compound  symmetry  method  states at the Fermi level per eV per atom of its element (Ag 4d)  states at the Fermi level per eV per atom of its element (Au 5d)  states at the Fermi level per eV per atom of its element (Al 3p)
Ag5Au12Al2  Immm  r2SCAN  0.048  0.078  0.37